DFT results

When CaZnO2 (#62) is calculated with r²SCAN, the average QTAIM charge of Ca is 1.56 e, the average QTAIM charge of Zn is 1.23 e and the average QTAIM charge of O is -1.39 e. We ran r2SCAN+rVV10 on lead sulfide (#62) and found that its average QTAIM charge of Pb is 1.02 e and its average QTAIM charge of S is -1.02 e. When CoMnS4 (P21/c) is calculated with r²SCAN, the average QTAIM charge of Co is 0.75 e, the average QTAIM charge of Mn is 1.04 e and the average QTAIM charge of S is -0.45 e. When Ti3Mn2Rh (P4/mmm) is calculated with r²SCAN, the average QTAIM charge of Ti is 1.25 e, the average QTAIM charge of Mn is -1.14 e and the average QTAIM charge of Rh is -1.46 e. We ran r²SCAN on CeV2Al20 (#227) and found that its average QTAIM charge of Ce is 1.07 e, its average QTAIM charge of V is -0.38 e and its average QTAIM charge of Al is -0.02 e. When Ba3In2Ga2Ge4 (#164) is calculated with r²SCAN, the average QTAIM charge of Ba is 1.23 e, the average QTAIM charge of In is 0.36 e, the average QTAIM charge of Ga is -0.29 e and the average QTAIM charge of Ge is -0.96 e. When CsGaSiO4 (P63) is calculated with r²SCAN, the average QTAIM charge of Cs is 0.88 e, the average QTAIM charge of Ga is 2.03 e, the average QTAIM charge of Si is 3.33 e and the average QTAIM charge of O is -1.56 e. When MnAuSn2 (P-3m1) is calculated with r²SCAN, the average QTAIM charge of Mn is 0.60 e, the average QTAIM charge of Au is -1.05 e and the average QTAIM charge of Sn is 0.23 e. When Rb2CoF5 (Pmmm) is calculated with r2SCAN+U, the average QTAIM charge of Rb is 0.92 e, the average QTAIM charge of Co is 1.97 e and the average QTAIM charge of F is -0.76 e. We ran r²SCAN on CeThN2Te (I4mm) and found that its average QTAIM charge of Ce is 1.99 e, its average QTAIM charge of Th is 2.35 e, its average QTAIM charge of N is -1.58 e and its average QTAIM charge of Te is -1.19 e. When CaMgOS (#29) is calculated with r²SCAN, the average QTAIM charge of Ca is 1.54 e, the average QTAIM charge of Mg is 1.72 e, the average QTAIM charge of O is -1.69 e and the average QTAIM charge of S is -1.56 e. We ran r2SCAN+U on La2Cu2O5 (#84) and found that its average QTAIM charge of La is 2.13 e, its average QTAIM charge of Cu is 1.03 e and its average QTAIM charge of O is -1.26 e.